{"formula": "Sc-Ta-Co compound Sc₃TaCo₄", "sg": "Im3̄m", "xc": "DFT-PBE", "cell volume (Z = 2) [Å³]": 240.3}
{"formula": "lithium rhenium iodide (Li₂ReI₆)", "sg": "P3̄1m", "xc": "r²SCAN+rVV10", "remark": "not the ground state", "unit cell volume (Z = 1) [Å³]": 295.6}
{"formula": "Cs₂OsCl₅Br", "sg": "I4mm", "xc": "DFT-PBEsol", "volume of the unit cell [Å³]": 535.0, "number of atoms in the cell": 18, "volume per atom [Å³]": 29.72}
{"formula": "potassium zirconium oxide (K₂ZrO₃)", "sg": "Cmmm", "xc": "DFT-PBEsol", "conventional cell volume [Å³]": 188.2, "number of atoms in the cell": 12, "volume per atom [Å³]": 15.68}
{"formula": "Ta-Ru-Ni compound Ta₂Ru₃Ni₃", "sg": "Pmmm", "xc": "PBE+rVV10L", "unit cell volume [Å³]": 107.9, "number of formula units Z": 1, "volume per atom [Å³]": 13.49}
{"formula": "iron titanium oxide (Fe₂TiO₅)", "sg": "Cmcm", "xc": "PBE+U", "conventional cell volume [Å³]": 377.0, "number of atoms in the cell": 32}
{"formula": "NaSbTe₂", "sg": "P4/mmm", "xc": "PET-OMat-S (machine-learned potential)", "volume of the conventional unit cell (Z = 1) [Å³]": 122.8}
{"formula": "scandium selenide (Sc₂Se₃)", "sg": "R3̄m", "xc": "PET-OMat-S+D3(BJ) (machine-learned potential)", "cell volume (hexagonal axes, Z = 3) [Å³]": 351.8, "volume per atom [Å³]": 23.45}
{"formula": "hafnium chromium silicide (Hf₂CrSi₂)", "sg": "P4/mbm", "xc": "DFT-HSE06", "unit cell volume (10 atoms) [Å³]": 159.3}
{"formula": "Si3GeSn2", "sg": "I-4m2", "xc": "DFT-PBEsol", "cell volume (12 atoms) [Å³]": 299.7}
{"formula": "marcasite FeTe2", "sg": "Pnnm", "xc": "DFT-PBEsol", "unit cell volume [Å³]": 122.2, "number of formula units Z": 2}
{"formula": "Ca₂VAsO₇", "sg": "Cm", "xc": "r²SCAN+D3(BJ)", "cell volume V (Z = 2) [Å³]": 316.6}
{"formula": "Zr3TiSe8", "sg": "Cmmm", "xc": "GFN1-xTB (tight binding)", "unit cell volume [Å³]": 585.1, "number of formula units Z": 2}
{"formula": "Sr-Zn-Ga-Sn compound Sr₂Zn₃Ga₄Sn", "sg": "P4̄m2", "xc": "PET-MAD-S 1.6 (machine-learned potential)", "conventional cell volume (10 atoms) [Å³]": 212.8}
{"formula": "Na₂TeO₃", "sg": "P3̄", "xc": "DFT-r2SCAN", "volume of the conventional unit cell [Å³]": 181.4, "number of atoms in the cell": 12}
{"formula": "potassium gold oxide (KAuO₂)", "sg": "Pmmm", "xc": "DFT-r2SCAN", "unit cell volume [Å³]": 63.92, "number of formula units Z": 1, "volume per atom [Å³]": 15.98}
{"formula": "cesium lead fluoride (CsPbF₃)", "sg": "R3c", "xc": "rev-vdW-DF2", "volume of the conventional unit cell (hexagonal axes, 30 atoms) [Å³]": 669.6, "volume per atom [Å³]": 22.32}
{"formula": "yttrium zinc silicide (Y₃Zn₄Si₄)", "sg": "Immm", "xc": "DFT-r2SCAN", "volume of the unit cell (22 atoms) [Å³]": 402.8}
{"formula": "Sr₃Sc₂Si₃O₁₂", "sg": "Ia3̄d", "xc": "DFT-r2SCAN", "cell volume V [Å³]": 1976, "number of atoms in the cell": 160}
{"formula": "NbNi", "sg": "P4/nmm", "xc": "PET-OMat-S (machine-learned potential)", "unit-cell volume [Å³]": 58.78, "number of atoms in the cell": 4, "volume per atom [Å³]": 14.70}
{"formula": "bismuth nickel oxide (BiNiO₃)", "sg": "Pm", "xc": "r²SCAN+U", "unit cell volume (40 atoms) [Å³]": 464.8}
{"formula": "LaRuSi3", "sg": "Fmm2", "xc": "DFT-PBEsol", "cell volume V [Å³]": 354.3, "number of formula units Z": 4, "volume per atom [Å³]": 17.72}
{"formula": "yttrium iridium phosphide (YIr₂P₂)", "sg": "P4/nmm", "xc": "DFT-r2SCAN", "volume of the conventional unit cell [Å³]": 160.8, "number of formula units Z": 2}
{"formula": "V-Ir-Zn compound VIr₂Zn", "sg": "P4/mmm", "xc": "SCAN", "unit cell volume (4 atoms) [Å³]": 53.21, "volume per atom [Å³]": 13.30}
{"formula": "verbeekite (PdSe₂)", "xc": "rVV10", "unit-cell volume (Z = 4) [Å³]": 258.4}
{"formula": "Nb-Pt-Al compound NbPtAl", "sg": "F4̄3m", "xc": "PET-MAD-S 1.6 (machine-learned potential)", "unit-cell volume (Z = 4) [Å³]": 221.9, "volume per atom [Å³]": 18.49}
{"formula": "lithium vanadium oxide (LiVO₂)", "sg": "P6₃/mmc", "xc": "LDA+U", "cell volume [Å³]": 63.49, "number of atoms in the cell": 8}
{"formula": "gadolinium nickel silicide (GdNiSi)", "sg": "P6̄m2", "xc": "DFT-PBE", "unit cell volume (Z = 1) [Å³]": 56.10, "volume per atom [Å³]": 18.70}
{"formula": "Sr₂CaPN", "sg": "P4/mmm", "xc": "DFT-r2SCAN", "conventional cell volume (5 atoms) [Å³]": 120.6}
{"formula": "Bi₂Ge₂O₇", "sg": "Fd3̄m", "xc": "DFT-PBEsol", "cell volume [Å³]": 1054, "number of formula units Z": 8}
{"formula": "In₃BP₄", "sg": "P4̄m2", "xc": "DFT (LDA)", "volume of the unit cell [Å³]": 165.9, "number of atoms in the cell": 8, "volume per atom [Å³]": 20.74}
{"formula": "Ba3Sc2WO9", "sg": "P-3m1", "xc": "r²SCAN+D3(BJ)", "unit cell volume (15 atoms) [Å³]": 207.9}